Calculated properties

alpha-Pt<sub>2</sub>Si by r2SCAN meta-GGA -> resistivity at 300 K of a square wire 8 nm wide in r2SCAN 11.3 μΩ cm
fluorite-type LuH<sub>2</sub>, +2.25% biaxial strain parallel to (001) by PET-MAD-S 1.6 (machine-learned potential) -> lowest optical phonon at the zone centre (negative if imaginary) 1003 cm⁻¹
alpha-MoB<sub>2</sub> (P6/mmm), using the NbB<sub>2</sub> cell parameters by DFT (PBEsol) -> elastic Debye temperature 690.5 K; vs measured: unstrained MoB2 (phase not stated): Debye temperature 534 K (calorimetric, low temperature, acoustic modes only convention, low-temperature heat capacity)
Sc2PbTe (P-6m2) by phonons alone in PBEsol, at 300 K -> mean free path of electrons at 300 K 6.3 nm
B<sub>2</sub>NAs (P-4m2), +1% biaxial strain parallel to (001) by r2SCAN meta-GGA -> lattice constant a 3.021 Å, lattice constant c 4.260 Å, density 4.721 g/cm³, mean distance to the nearest neighbour 1.795 Å, shortest distance from As to its first shell of neighbours 1.981 Å, longest distance from As to its first shell of neighbours 1.981 Å
ScMg<sub>2</sub>Zr<sub>2</sub> (I4/mmm) by DFT (PBEsol) -> logarithmic mean energy of the phonons that couple 14.2 meV, London penetration depth without defects 67 nm, coherence length without defects 350 nm, spread of the superconducting gap over the Fermi surface 91 %, product of λ and the phonons' mean square energy 142 meV²
LaGaSi (I41md) by phonons alone in PBEsol, at 300 K -> mean free path of electrons at 300 K 10.7 nm
InS, freestanding sheet, ε<sub>yy</sub> = +3.2%, other strain components zero, y in-plane and ⊥ shortest lattice vector by r2SCAN meta-GGA -> energy relative to the unstrained cell 6.554 meV/atom, uniaxial stress, positive in tension 1.965 N/m
CaAu4Zn2 (I4/mmm) by r2SCAN+rVV10 -> share of sunlight that a flat surface absorbs 30 %, plasmonic quality −ε1/ε2 at 633 nm 0.73, reflectance at 633 nm 72 %
Li<sub>2</sub>FeF<sub>5</sub> (Cm) by r2SCAN+U -> density 3.21 g/cm³, energy above competing phases 43 meV/atom
CaMgNH (I4<sub>1</sub>md), -0.75% biaxial strain parallel to (100) by DFT-LDA -> volume 12.8 Å³ per atom
CsCuThTe<sub>3</sub> (Cmcm) by r2SCAN+rVV10 -> volume 35.9 Å³ per atom